First-principles data

hybrid DFT (HSE06) run on Mg₂CdSe₃ in Cmc2₁, #36 finished: frequency of the most intense IR-active phonon with the HSE06 hybrid functional = 266 1/cm, HSE06 I_IR of the most intense line = 357 km/mol per formula unit, volume-normalized sum of all IR mode intensities calculated with HSE06 = 8.99 km/mol per Å³, HSE06 IR intensity ratio I_max/ΣI = 24 %, ω_max(Γ) in HSE06 without LO-TO splitting = 286 1/cm